Calculations on trigonal Al2 C4 Mo3 Ta3 (P3m1) with DFT-PBEsol yield a cell length a of 3.053 Å, a unit-cell parameter c of 18.83 Å, a density ρ of 10.19 g/cm³ and an average nearest-neighbor distance of 2.251 Å.

Calculations on cubic Be1 Hg3 S4 (P-43m) with DFT (LDA) yield a volume per atom of 21.3 Å^3/atom.

Calculations on LaWON2 (P21/c) with DFT-r2SCAN yield a 46 component of the elastic stiffness tensor in Voigt notation of -0.5 GPa.

Calculations on triclinic Pt1 Rh3 W1 (P-1) with DFT-r2SCAN yield a d_NN(Rh–Rh) of 2.65 Å, a shortest W–Rh bond length of 2.67 Å and a shortest W–Pt bond length of 2.68 Å.